Calculated properties

Formula & Space group & Method & Result & experiment \\
\hline
Fe5Ni7 & C2/m & r²SCAN & energy above the convex hull 46 meV atom⁻¹; cohesive energy per atom 4.72 eV atom⁻¹; electronic density of states at the Fermi level N(EF) 0.64 per eV per atom; unrenormalized Sommerfeld coefficient γ0 18.2 mJ/(mol K²); density 8.60 g/cm^3 & - \\
LuGa2 & Imma & r²SCAN & energy above the convex hull 0.0 meV atom⁻¹; cohesive energy per atom 3.97 eV atom⁻¹; electronic density of states at the Fermi level N(EF) 0.43 per eV per atom; unrenormalized Sommerfeld coefficient γ0 3.03 mJ/(mol K²); density 9.18 g/cm^3 & - \\
Y3Sc7Rh4 & C2/m & r²SCAN & energy above the convex hull 83 meV atom⁻¹; cohesive energy per atom 5.00 eV atom⁻¹; electronic density of states at the Fermi level N(EF) 0.78 per eV per atom; unrenormalized Sommerfeld coefficient γ0 25.8 mJ/(mol K²); density 5.28 g/cm^3 & - \\
BaAgZnGa2 & I-4m2 & r²SCAN & energy above the convex hull 39 meV atom⁻¹; cohesive energy per atom 2.76 eV atom⁻¹; electronic density of states at the Fermi level N(EF) 0.53 per eV per atom; unrenormalized Sommerfeld coefficient γ0 6.30 mJ/(mol K²); density 6.59 g/cm^3 & - \\
TiMnCoGa & Pmmm & r²SCAN & energy above the convex hull 114 meV atom⁻¹; cohesive energy per atom 4.17 eV atom⁻¹; electronic density of states at the Fermi level N(EF) 0.27 per eV per atom; unrenormalized Sommerfeld coefficient γ0 2.56 mJ/(mol K²); density 7.32 g/cm^3 & - \\
Au3Se5 & P1 & r2SCAN+rVV10 & energy above the convex hull 104 meV atom⁻¹; cohesive energy per atom 3.08 eV atom⁻¹; electronic density of states at the Fermi level N(EF) 0.07 per eV per atom; unrenormalized Sommerfeld coefficient γ0 1.28 mJ/(mol K²); density 8.12 g/cm^3; formation energy with SOC 0.036 eV atom⁻¹ & - \\
cubic perovskite SrTaO3 & Pm-3m & r²SCAN & energy above the convex hull 74 meV atom⁻¹; cohesive energy per atom 6.78 eV atom⁻¹; electronic density of states at the Fermi level N(EF) 0.22 per eV per atom; unrenormalized Sommerfeld coefficient γ0 2.65 mJ/(mol K²); density 8.02 g/cm^3; formation energy with SOC -3.119 eV atom⁻¹ & - \\
Mo10Si5P & I422 & r²SCAN & energy above the convex hull 44 meV atom⁻¹; cohesive energy per atom 5.57 eV atom⁻¹; electronic density of states at the Fermi level N(EF) 0.64 per eV per atom; unrenormalized Sommerfeld coefficient γ0 24.2 mJ/(mol K²); density 8.31 g/cm^3 & - \\
HfZr3Fe8 & R3m & r²SCAN & energy above the convex hull 1 meV atom⁻¹; cohesive energy per atom 5.28 eV atom⁻¹; electronic density of states at the Fermi level N(EF) 0.55 per eV per atom; unrenormalized Sommerfeld coefficient γ0 15.6 mJ/(mol K²); density 8.40 g/cm^3; formation energy with SOC -0.214 eV atom⁻¹ & - \\
V3W3Si2 & R32 & r²SCAN & energy above the convex hull 0.0 meV atom⁻¹; cohesive energy per atom 6.31 eV atom⁻¹; electronic density of states at the Fermi level N(EF) 0.37 per eV per atom; unrenormalized Sommerfeld coefficient γ0 6.96 mJ/(mol K²); density 11.49 g/cm^3; formation energy with SOC -0.388 eV atom⁻¹ & - \\
Zr6AgBi2 & P-62m & r²SCAN & energy above the convex hull 23 meV atom⁻¹; cohesive energy per atom 4.91 eV atom⁻¹; electronic density of states at the Fermi level N(EF) 0.76 per eV per atom; unrenormalized Sommerfeld coefficient γ0 16.11 mJ/(mol K²); density 8.56 g/cm^3; formation energy with SOC -0.266 eV atom⁻¹ & - \\
Nb6PtGa & I4/mmm & r²SCAN & energy above the convex hull 118 meV atom⁻¹; cohesive energy per atom 6.16 eV atom⁻¹; electronic density of states at the Fermi level N(EF) 0.85 per eV per atom; unrenormalized Sommerfeld coefficient γ0 16.08 mJ/(mol K²); density 9.89 g/cm^3; formation energy with SOC -0.271 eV atom⁻¹ & - \\
Ba2Zn4In3Sn & P-4m2 & r²SCAN & energy above the convex hull 58 meV atom⁻¹; cohesive energy per atom 2.44 eV atom⁻¹; electronic density of states at the Fermi level N(EF) 0.43 per eV per atom; unrenormalized Sommerfeld coefficient γ0 10.1 mJ/(mol K²); density 6.50 g/cm^3; formation energy with SOC -0.403 eV atom⁻¹ & - \\
Zr2CoCuGe2 & P3m1 & r²SCAN & energy above the convex hull 14 meV atom⁻¹; cohesive energy per atom 5.28 eV atom⁻¹; electronic density of states at the Fermi level N(EF) 0.11 per eV per atom; unrenormalized Sommerfeld coefficient γ0 1.56 mJ/(mol K²); density 7.77 g/cm^3 & - \\
EuTa6O16 & Amm2 & r²SCAN & energy above the convex hull 14 meV atom⁻¹; cohesive energy per atom 7.31 eV atom⁻¹; electronic density of states at the Fermi level N(EF) 0.19 per eV per atom; unrenormalized Sommerfeld coefficient γ0 10.1 mJ/(mol K²); density 8.41 g/cm^3; formation energy with SOC -3.158 eV atom⁻¹ & - \\
MgAu3Ge & P-1 & r²SCAN & energy above the convex hull 130 meV atom⁻¹; cohesive energy per atom 3.37 eV atom⁻¹; electronic density of states at the Fermi level N(EF) 0.23 per eV per atom; unrenormalized Sommerfeld coefficient γ0 2.70 mJ/(mol K²); density 12.83 g/cm^3; formation energy with SOC -0.199 eV atom⁻¹ & - \\
SrBe13 & Fm-3c & r²SCAN & energy above the convex hull 0.0 meV atom⁻¹; cohesive energy per atom 3.71 eV atom⁻¹; electronic density of states at the Fermi level N(EF) 0.10 per eV per atom; unrenormalized Sommerfeld coefficient γ0 3.5 mJ/(mol K²); density 2.41 g/cm^3 & density = 2.378 g/cm³ (X-ray density) \\
ScZrCo & Cmc21 & r²SCAN & energy above the convex hull 116 meV atom⁻¹; cohesive energy per atom 4.93 eV atom⁻¹; electronic density of states at the Fermi level N(EF) 0.94 per eV per atom; unrenormalized Sommerfeld coefficient γ0 6.66 mJ/(mol K²); density 5.59 g/cm^3 & - \\
Ti5C4O & R-3m & r²SCAN & energy above the convex hull 38 meV atom⁻¹; cohesive energy per atom 7.04 eV atom⁻¹; electronic density of states at the Fermi level N(EF) 0.42 per eV per atom; unrenormalized Sommerfeld coefficient γ0 10.0 mJ/(mol K²); density 4.99 g/cm^3 & - \\
Fe4P3 & C2/m & r²SCAN & energy above the convex hull 64 meV atom⁻¹; cohesive energy per atom 4.45 eV atom⁻¹; electronic density of states at the Fermi level N(EF) 0.34 per eV per atom; unrenormalized Sommerfeld coefficient γ0 5.60 mJ/(mol K²); density 6.42 g/cm^3 & - \\
Hf4Ru7Ge6 & Im-3m & r²SCAN & energy above the convex hull 22 meV atom⁻¹; cohesive energy per atom 6.11 eV atom⁻¹; electronic density of states at the Fermi level N(EF) 0.13 per eV per atom; unrenormalized Sommerfeld coefficient γ0 5.3 mJ/(mol K²); density 11.59 g/cm^3; formation energy with SOC -0.650 eV atom⁻¹ & - \\
RaPa4O10 & I4/mmm & r²SCAN & energy above the convex hull 0.0 meV atom⁻¹; cohesive energy per atom 7.46 eV atom⁻¹; electronic density of states at the Fermi level N(EF) 0.28 per eV per atom; unrenormalized Sommerfeld coefficient γ0 9.8 mJ/(mol K²); density 10.06 g/cm^3; formation energy with SOC -3.786 eV atom⁻¹ & - \\
V12IrAl3 & Pmmm & r²SCAN & energy above the convex hull 66 meV atom⁻¹; cohesive energy per atom 4.91 eV atom⁻¹; electronic density of states at the Fermi level N(EF) 1.17 per eV per atom; unrenormalized Sommerfeld coefficient γ0 44.2 mJ/(mol K²); density 6.76 g/cm^3; formation energy with SOC -0.286 eV atom⁻¹ & - \\
HfGeS & P4/nmm & r²SCAN & energy above the convex hull 0.0 meV atom⁻¹; cohesive energy per atom 5.58 eV atom⁻¹; electronic density of states at the Fermi level N(EF) 0.13 per eV per atom; unrenormalized Sommerfeld coefficient γ0 0.90 mJ/(mol K²); density 9.02 g/cm^3; formation energy with SOC -1.180 eV atom⁻¹ & density = 9.09 g/cm³ (tetragonal, X-ray density) \\
Mn3Fe5 & Cmmm & r²SCAN & energy above the convex hull 83 meV atom⁻¹; cohesive energy per atom 4.04 eV atom⁻¹; electronic density of states at the Fermi level N(EF) 0.63 per eV per atom; unrenormalized Sommerfeld coefficient γ0 12.00 mJ/(mol K²); density 7.47 g/cm^3 & - \\
LaNiIn2 & Cmcm & r²SCAN & energy above the convex hull 16 meV atom⁻¹; cohesive energy per atom 3.86 eV atom⁻¹; electronic density of states at the Fermi level N(EF) 0.62 per eV per atom; unrenormalized Sommerfeld coefficient γ0 5.88 mJ/(mol K²); density 7.81 g/cm^3 & - \\
Sc2Ir3Ga9 & Cmcm & r²SCAN & energy above the convex hull 0.0 meV atom⁻¹; cohesive energy per atom 4.59 eV atom⁻¹; electronic density of states at the Fermi level N(EF) 0.27 per eV per atom; unrenormalized Sommerfeld coefficient γ0 8.8 mJ/(mol K²); density 9.68 g/cm^3; formation energy with SOC -0.656 eV atom⁻¹ & - \\
SrAu11Ge & C2/m & r²SCAN & energy above the convex hull 36 meV atom⁻¹; cohesive energy per atom 3.52 eV atom⁻¹; electronic density of states at the Fermi level N(EF) 0.28 per eV per atom; unrenormalized Sommerfeld coefficient γ0 8.5 mJ/(mol K²); density 15.35 g/cm^3; formation energy with SOC -0.186 eV atom⁻¹ & - \\
YMo2Al4 & I4/mmm & r²SCAN & energy above the convex hull 9 meV atom⁻¹; cohesive energy per atom 4.67 eV atom⁻¹; electronic density of states at the Fermi level N(EF) 0.45 per eV per atom; unrenormalized Sommerfeld coefficient γ0 7.35 mJ/(mol K²); density 5.36 g/cm^3 & - \\
YPdIn3 & Pnma & r²SCAN & energy above the convex hull 52 meV atom⁻¹; cohesive energy per atom 3.69 eV atom⁻¹; electronic density of states at the Fermi level N(EF) 0.40 per eV per atom; unrenormalized Sommerfeld coefficient γ0 4.75 mJ/(mol K²); density 7.82 g/cm^3 & - \\
Sc3Ru3Sn2Si & P-62m & r²SCAN & energy above the convex hull 0.0 meV atom⁻¹; cohesive energy per atom 5.45 eV atom⁻¹; electronic density of states at the Fermi level N(EF) 0.28 per eV per atom; unrenormalized Sommerfeld coefficient γ0 6.03 mJ/(mol K²); density 7.42 g/cm^3; formation energy with SOC -0.760 eV atom⁻¹ & - \\
CaPt2Si2 & P4/nmm & r²SCAN & energy above the convex hull 0.0 meV atom⁻¹; cohesive energy per atom 5.57 eV atom⁻¹; electronic density of states at the Fermi level N(EF) 0.41 per eV per atom; unrenormalized Sommerfeld coefficient γ0 4.80 mJ/(mol K²); density 9.30 g/cm^3; formation energy with SOC -1.001 eV atom⁻¹ & - \\